First-principles data

MACE-MPA-0 (machine-learned potential) predicts that Zn3CdSSe2Te (Ima2) has a unit cell volume of 826.7 Å³ and a number of atoms in the cell of 32.
r2SCAN+rVV10 predicts that KAs2Se4 (P-1, no. 2) has a unit cell volume (14 atoms) of 373.9 Å³.